Simulation summary

According to r2SCAN, a BaDy2PdO5(001) slab (P4/mbm, #127) (top layer a half-occupied layer of O, then BaPd, from the bulk band edges) (remark: 4f levels left out) has a surface electron affinity χ of 3.1 eV.
At the r²SCAN+rVV10 level, Pb2CdBr6 (P-3, #147) shows a per-axis rms displacement of Pb atoms from equilibrium at 0 K of 0.044 Å, a per-axis rms displacement of Cd atoms from equilibrium at 0 K of 0.050 Å and a per-axis rms displacement of Br atoms from equilibrium at 0 K of 0.052 Å.
According to DD-RSH-CAM, F on S's site in Cu2ZnGeSe2S2 (Pmn21) (site 2a at 0 0.34 0.11) has a transition level (1+/1-) above E_v of 1.13 eV and a transition level (1+/1-) below E_c of 0.86 eV.
According to r2SCAN, Th2CoB10 (Pbam, #55) has an unscreened Drude plasma energy of 3.45 eV, a minimum unscreened ħω_p over polarizations of 2.59 eV, a lowest volume plasmon energy E_p of 18.13 eV, an opaque-surface solar absorptance α_sol of 52 %, a T_vis of a 10 nm film of 40 % and a width of the hyperbolic frequency range of 0.00 eV.
At the r2SCAN level, CaAl12Si4O27 (P-3, #147) shows a frequency of the strongest Raman-active phonon of 910 1/cm, an area % of the strongest Raman peak of 12, a Raman efficiency dS/dΩ of the most intense line of 3.7 ×10⁻⁹ per cm per sr, a total Raman scattering efficiency of 30 ×10⁻⁹ per cm per sr and an average electronic dielectric constant of 3.06.
According to r²SCAN with HSE06 band edges, a silicon vacancy (V_Si) in C-type lutetium pyrosilicate (at the defect's most favorable μ limit) has an E_f(q = +3, E_F = E_VBM) of 2.06 eV, an E_f(q = +2, E_F = E_VBM) of 3.33 eV, an E_f(q = +1, E_F = E_VBM) of 4.64 eV, an E_f(q = 0, E_F = E_VBM) of 6.95 eV and an E_f(q = -1, E_F = E_VBM) of 9.68 eV.
At the r2SCAN level, RbVN2 (Fd-3m) shows a V/N of 18 Å³ per atom.
According to r²SCAN+rVV10, a film of HfO2(001) (P42/nmc) on C(100) (Fd-3m) has a minimum atom–atom distance between film and substrate of 1.43 Å and an interface dipole (ID) of -1.02 eV.
According to PBEsol, Sr2IrGe (R3m, #160) has a formation enthalpy of -0.5 eV atom⁻¹.
At the r²SCAN+rVV10 with HSE06 band edges level, a fluorine-for-selenium substitution (F_Se) in AgGaP2Se6 (P-31c, #163) (at the defect's most favorable μ limit) shows an E_f(q = +1, E_F = E_VBM) of 0.35 eV, an E_f(q = 0, E_F = E_VBM) of 1.47 eV and an E_f(q = -1, E_F = E_VBM) of 1.80 eV.
Measurements on Ba2MgSi2O7 (phase not stated) find a band gap of 7.44 eV (approximate, host of Eu-doped phosphor, photoluminescence excitation). According to GW (G0W0 from r²SCAN), melilite-type barium magnesium disilicate has a calculated smallest direct band-gap energy E_g,dir of 7.61 eV, a Z factor at the valence band edge of 0.79, a Z(CBM) of 0.87, a calculated E_g^SOC of 7.50 eV and a calculated direct band gap with SOC of 7.59 eV.
At the r2SCAN level, ZrAgAuZn (F-43m) shows a modulus of rigidity of 30.0 GPa, an elastic modulus of 83.7 GPa, a Poisson's coefficient ν of 0.39, a crystallographic density D_x of 10.9 g/cm³, a B of 132 GPa and a universal anisotropy factor A_U of 4.2.
According to r²SCAN+rVV10, a film of LaCuO3(10-14) (R-3c) on YNiSb(110) (F-43m) has a minimum atom–atom distance between film and substrate of 1.98 Å and an interface dipole (ID) of 2.15 eV.
According to r²SCAN+rVV10, Sr3AcSb2N (Immm) has a number of electrons in occupied 6d states per Ac atom of 2.0, an actinium 6d band centre (filled states only, valence band top at zero) of -2.47 eV, a number of electrons in occupied 5f states per Ac atom of 0.6, an actinium 5f band centre (filled states only, valence band top at zero) of -2.14 eV, a number of electrons in occupied 5s states per Sb atom of 1.7 and an antimony 5s band centre (filled states only, valence band top at zero) of -8.53 eV.
At the AM05 level, InLiO2 (P63/mmc) (on the lattice of YLiO2) shows an electron band mass of 0.30 m_e.
At the r²SCAN+rVV10 with HSE06 band edges level, interstitial H in BS2 (P21/c) (in the growth that favours it most) shows a formation energy for E_F in the middle of the band gap of 1.65 eV.
At the a dielectric-dependent hybrid + spin-orbit coupling level, CaHfO3/PbTiO3 on SrTiO3(001) (remark: this method failed a lab check: barrier for electrons) shows a ΔE_c (PbTiO3 relative to CaHfO3) of -2.877 eV.
According to r²SCAN+rVV10, CeB (Cmcm, #63) has a formation enthalpy of -0.3 eV atom⁻¹.
According to r2SCAN, Gd4GeO8 (Pnma, #62) (temperature: 600 K) has a force from third-order IFCs as % of that from second-order IFCs at classical thermal displacements of 21, a four-phonon share of heat-carrying phonon scattering in per cent of 29 and a coherence contribution to lattice thermal conductivity in percent of 39.
At the r²SCAN, against HSE06's band edges level, the hydrogen interstitial (H_i) in BaZn2O3 (Immm, #71) shows a donor transition level below the conduction band minimum of 0.33 eV, a distance of the deepest charge transition level from the closer band edge of 0.33 eV and an acceptor transition level relative to the valence band maximum of 2.83 eV.
At the HSE06 + spin-orbit coupling level, mobile holes (h⁺) in Ca5SnTe6 (C2/m, #12) shows a maximum PF/τ at 300 K of 11 ×10¹⁰ W/(m K² s), a maximum PF/τ at 600 K of 23 ×10¹⁰ W/(m K² s) and a maximum PF/τ at 900 K of 29 ×10¹⁰ W/(m K² s).
According to r²SCAN+rVV10 with HSE06 band edges, a silver-for-mercury substitution (Ag_Hg) in alpha-mercury sulfide (at the defect's most favorable μ limit) has a formation energy for E_F in the middle of the band gap of 0.37 eV.
At the r²SCAN+rVV10 level, Rb2HgBr (Cmcm, #63) shows a number of electrons in occupied 4p states per Rb atom of 6.0, a centre of gravity of the occupied Rb 4p states with respect to the Fermi energy of -13.14 eV, a number of electrons in occupied 5d states per Hg atom of 10, a centre of gravity of the occupied Hg 5d states with respect to the Fermi energy of -7.75 eV, a number of electrons in occupied 4p states per Br atom of 5.8 and a centre of gravity of the occupied Br 4p states with respect to the Fermi energy of -4.78 eV.
At the r2SCAN level, BaLa2TeO7 (P21/c, #14) shows a number of electrons in occupied 5p states per Ba atom of 5.9, a barium 5p band centre (filled states only, valence band top at zero) of -10.64 eV, a number of electrons in occupied 5d states per La atom of 1.1, a lanthanum 5d band centre (filled states only, valence band top at zero) of -2.11 eV, a number of electrons in occupied 4f states per La atom of 0.2 and a lanthanum 4f band centre (filled states only, valence band top at zero) of -1.18 eV.
According to r2SCAN, ScIr4CuGa2 (P4/mmm) has a volume-normalised absorption cross-section of a small spherical particle in water over 400–700 nm of 9.8 μm²/μm³ and a volume-normalised absorption cross-section of a small spherical particle in water over 700–1350 nm of 5.9 μm²/μm³.
At the r2SCAN level, Y2Zr3Zn2 (R3m, #160) shows a volume-normalised absorption cross-section of a small spherical particle in water over 400–700 nm of 13 μm²/μm³ and a volume-normalised absorption cross-section of a small spherical particle in water over 700–1350 nm of 4.2 μm²/μm³.
At the r2SCAN level, ZrCu2Al2 (P4/nmm, #129) shows a bulk modulus K of 128 GPa.
At the r2SCAN level, HfZr3Fe8 (R3m) shows a density of states at the Fermi level with spin-orbit coupling of 0.58 per eV per atom and a cohesive energy with SOC of 5.18 eV atom⁻¹.
At the HSE06 level, Na2LaYO4 (P2/m, #10) shows a calculated electronic band gap of 5.3 eV.
At the r2SCAN level, YGaSn (P3m1, #156) shows a density of states at the Fermi level with spin-orbit coupling of 0.04 per eV per atom.
At the r²SCAN+rVV10 level, rhombohedral Ir3Te8 shows a modulus of rigidity of 58.8 GPa, an elastic modulus of 142 GPa, a Poisson's coefficient ν of 0.21, a crystallographic density D_x of 9.85 g/cm³, a B of 80.2 GPa and a universal anisotropy factor A_U of 0.24.
At the r²SCAN with HSE06 band edges level, a selenium vacancy (V_Se) in Zn3GaAlSe6 (R3, #146) (at (0, 0, 0.29) on Wyckoff site 3a, growth optimized to form this defect) (remark: further charges may be stable) shows a formation energy for E_F in the middle of the band gap of 2.48 eV.